First-principles data

DFT (r2SCAN) predicts that delafossite YCuO2 in R-3m, #166 has a mean on site force constant (Y) of 217 N/m, a mean on site force constant (Cu) of 182 N/m and a mean on site force constant (O) of 200 N/m.
r2SCAN+rVV10 predicts that PtSnS4 in P2/m has a mean on site force constant (Pt) of 350 N/m, a mean on site force constant (Sn) of 196 N/m and a mean on site force constant (S) of 155 N/m.
DFT (r2SCAN) gives RbNbF6 (rubidium hexafluoroniobate) in R-3, #148 a mean on site force constant (Rb) of 28 N/m, a mean on site force constant (Nb) of 700 N/m and a mean on site force constant (F) of 145 N/m.
r2SCAN+U predicts that krausite (KFe(SO4)2·H2O) has a mean on site force constant (K) of 34 N/m, a mean on site force constant (Fe) of 265 N/m, a mean on site force constant (H) of 270 N/m, a mean on site force constant (S) of 1215 N/m and a mean on site force constant (O) of 389 N/m.
DFT (r2SCAN) predicts that barium terbium zinc oxide (BaTb2ZnO5) in Pnma, #62 has a mean on site force constant (Ba) of 92 N/m, a mean on site force constant (Tb) of 249 N/m, a mean on site force constant (Zn) of 176 N/m and a mean on site force constant (O) of 146 N/m.
r2SCAN+U predicts that Cr(BF4)2 in C2/c, #15 has a mean on site force constant (Cr) of 196 N/m, a mean on site force constant (B) of 589 N/m and a mean on site force constant (F) of 231 N/m.
r2SCAN+U gives Hg2Ni2OF6 in Fd-3m, #227 a mean on site force constant (Hg) of 123 N/m, a mean on site force constant (Ni) of 257 N/m, a mean on site force constant (O) of 129 N/m and a mean on site force constant (F) of 115 N/m.
r2SCAN+U predicts that sodium nickel fluoride (Na2NiF5) in C2/c, #15 has a mean on site force constant (Na) of 62 N/m, a mean on site force constant (Ni) of 509 N/m and a mean on site force constant (F) of 128 N/m.
r2SCAN+rVV10 gives DyAgTe2 in P-421m a mean on site force constant (Ag) of 35 N/m, a mean on site force constant (Dy) of 98 N/m and a mean on site force constant (Te) of 95 N/m.
DFT (r2SCAN) predicts that barium silver bismuth oxide (Ba3AgBiO6) in R-3c, #167 has a mean on site force constant (Ag) of 50 N/m, a mean on site force constant (Ba) of 99 N/m, a mean on site force constant (Bi) of 446 N/m and a mean on site force constant (O) of 114 N/m.
DFT (r2SCAN) predicts that semi-Heusler copper manganese antimonide has a mean on site force constant (Mn) of 63 N/m, a mean on site force constant (Cu) of 103 N/m and a mean on site force constant (Sb) of 126 N/m.
r2SCAN+U gives Rb2NaMoF6 in Fm-3m a mean on site force constant (Rb) of 34 N/m, a mean on site force constant (Na) of 74 N/m, a mean on site force constant (Mo) of 466 N/m and a mean on site force constant (F) of 98 N/m.
DFT (r2SCAN) gives Pr3Si2O8Cl in C2/c a mean on site force constant (Pr) of 194 N/m, a mean on site force constant (Si) of 761 N/m, a mean on site force constant (O) of 272 N/m and a mean on site force constant (Cl) of 69 N/m.
r2SCAN+U gives Co3MnO8 in P63mc a mean on site force constant (Co) of 530 N/m, a mean on site force constant (Mn) of 385 N/m and a mean on site force constant (O) of 262 N/m.
r2SCAN+rVV10 predicts that copper mercury tin telluride (Cu2HgSnTe4) in I-42m, #121 has a mean on site force constant (Cu) of 67 N/m, a mean on site force constant (Hg) of 62 N/m, a mean on site force constant (Sn) of 140 N/m and a mean on site force constant (Te) of 116 N/m.
r2SCAN+rVV10 predicts that calcium europium bromide (Ca3EuBr8) in R-3m, #166 has a mean on site force constant (Ca) of 82 N/m, a mean on site force constant (Eu) of 90 N/m and a mean on site force constant (Br) of 53 N/m.
DFT (r2SCAN) predicts that silver scandium hafnium sulfide (Ag2Sc2HfS6) in P-31m, #162 has a mean on site force constant (Ag) of 25 N/m, a mean on site force constant (Sc) of 136 N/m, a mean on site force constant (Hf) of 168 N/m and a mean on site force constant (S) of 118 N/m.
DFT (r2SCAN) predicts that AgScTiS4 in Imma has a mean on site force constant (Ag) of 66 N/m, a mean on site force constant (Sc) of 126 N/m, a mean on site force constant (Ti) of 113 N/m and a mean on site force constant (S) of 126 N/m.
r2SCAN+rVV10 predicts that ZnC6H2O4N2·2H2O in P-1, #2 has a mean on site force constant (Zn) of 144 N/m, a mean on site force constant (C) of 825 N/m, a mean on site force constant (O) of 466 N/m, a mean on site force constant (N) of 649 N/m and a mean on site force constant (H) of 241 N/m.
DFT (r2SCAN) predicts that Li2PdP2O7 in Imma has a mean on site force constant (Li) of 65 N/m, a mean on site force constant (Pd) of 353 N/m, a mean on site force constant (P) of 993 N/m and a mean on site force constant (O) of 367 N/m.
r2SCAN+U gives BiMnO(AsO4) in P-1, #2 a mean on site force constant (Bi) of 223 N/m, a mean on site force constant (Mn) of 133 N/m, a mean on site force constant (As) of 758 N/m and a mean on site force constant (O) of 226 N/m.
DFT (r2SCAN) predicts that barium copper scandium sulfide (BaCuScS3) in Cmcm, #63 has a mean on site force constant (Ba) of 70 N/m, a mean on site force constant (Cu) of 74 N/m, a mean on site force constant (Sc) of 111 N/m and a mean on site force constant (S) of 113 N/m.
r2SCAN+rVV10 predicts that MnGeSe3 in R-3, #148 has a mean on site force constant (Mn) of 97 N/m, a mean on site force constant (Ge) of 208 N/m and a mean on site force constant (Se) of 97 N/m.
r2SCAN+U gives yttrium bismuth iron oxide (YBiFe2O6) in R3, #146 a mean on site force constant (Y) of 192 N/m, a mean on site force constant (Bi) of 179 N/m, a mean on site force constant (Fe) of 241 N/m and a mean on site force constant (O) of 161 N/m.